KSmB12 (Fm-3m) / DFT-r2SCAN (remark: 4f moments left out) / total magnetic moment per atom: 0.00 μB/atom
BaTiOF₄ (Pbcm) / DFT-r2SCAN / Frohlich coupling strength for holes: 9.64 / ⟨ħω_LO⟩: 54 meV
Pt$_6$AuBi (Fm$\bar{3}$m, no. 225) / PET-OMat-S (machine-learned potential) / lowest zone-center optical phonon frequency (negative if imaginary): 45.72 cm^-1
YbCu2 (Imma) / DFT-r2SCAN / density of electronic states at ε$_F$: 0.57 per eV per atom
KBaHg$_6$ (P$\bar{6}$m2, no. 187) / DFT-r2SCAN / plasma energy ħω_p: 3.72 eV / root-mean-square Fermi velocity: 5.59 ×10⁵ m/s / interconnect figure of merit ρλ: 21.1 ×10⁻¹⁶ Ω m² / smallest principal plasma frequency: 3.52 eV / largest principal value of ω$_p$: 4.10 eV / resistivity scaling figure of merit ρλ for the best axis: 18.1 ×10⁻¹⁶ Ω m²
PbW4O12 (Im-3m) / DFT-r2SCAN / E$_f$: -2.19 eV per atom
Y$_2$AuGa$_3$ (Cm, no. 8) / DFT-r2SCAN / density of electronic states at ε$_F$: 0.45 per eV per atom
ScHf$_2$NiCu$_2$Al$_3$ (Amm2, no. 38) / DFT-r2SCAN / number of electrons in occupied 3d states per Cu atom: 9.6 / Cu 3d-band center vs. E$_F$ (occupied states): -3.62 eV / number of electrons in occupied 3p states per Al atom: 2.6 / Al 3p-band center vs. E$_F$ (occupied states): -3.05 eV
NaCuO$_2$ (C2/m, no. 12) / DFT-r2SCAN / average vibrational frequency of the sodium atoms: 213 cm^-1 / average vibrational frequency of the copper atoms: 281 cm^-1 / average vibrational frequency of the oxygen atoms: 444 cm^-1
Ta2CoIrSn2 (Pm) / DFT-r2SCAN / d$_{NN}$(Ta–Co): 2.53 Å / d$_{NN}$(Co–Sn): 2.54 Å / d$_{NN}$(Ta–Ir): 2.63 Å
Mn$_2$FeSi (F$\bar{4}$3m, no. 216) / r2SCAN + spin-orbit coupling / Fe orbital moment for magnetization along the a axis: 0.009 Bohr magnetons
Zr2Fe3Ir (R-3m) / DFT-r2SCAN / K$_0$: 163 GPa
YNi$_2$Ge (P6$_3$/mmc, no. 194) / DFT-r2SCAN / lightness (L*): 73 / a*: 0.00 / CIE b*: 5 / C* value in CIELAB color space: 5
ZnV$_2$O$_6$(10$\bar{1}$) with a BeF$_2$(10$\bar{1}$1) overlayer / r2SCAN+rVV10 / work of separation per unit area: 0.650 J m⁻² / minimum atom–atom distance between film and substrate: 1.59 Å / interface dipole potential: -0.389 eV
Ba$_2$PtInO$_6$ (Fm$\bar{3}$m, no. 225) / DFT-r2SCAN / density of electronic states at ε$_F$: 0.51 per eV per atom
C-type Sc$_2$O$_3$, defect pair of hydrogen at an interstitial site and an aluminum-on-scandium substitution (H$_\text{i}$–Al$_\text{Sc}$) / DFT-HSE06 (remark: Al_Sc–H_i(-1) is lower with its parts further apart) / (+1/−1) defect level above the top of the valence band: 3.96 eV / (+1/−1) defect level below the bottom of the conduction band: 1.74 eV